Calculated properties

Within r²SCAN, a dilute V impurity in iron silicide (FeSi) [Pm-3m] is found to have a solution enthalpy ΔH_sol of vanadium of -0.50 eV, an enthalpy of dissolution per V atom at saturation of 0.30 eV and a ΔV_rel(V) of 2.6 Å3.